First-principles data

## Sr3CaFe4O12 [Amm2], (110) surface, ending in 4 O over Sr3CaFe4O4
r²SCAN results
outer atoms move out from slab middle (O): -0.22 Å

## cubic Mg(NO3)2 [Pa-3]
r²SCAN results
energy above hull: 0.0 meV/atom
cohesive energy: 4.09 eV/atom
density: 2.29 g/cm³
experiment: density = 2.3 g/cm³ (cubic, 298 K)